Calculated properties

formula	symmetry	theory	result
Pd2Se3	R-3m	optB86b-vdW	conventional cell volume (hexagonal axes) 587.7 Å³; number of atoms in the cell 30
Pd4AuIn3	P4/mmm	r²SCAN+rVV10	conventional cell volume (8 atoms) 134.4 Å³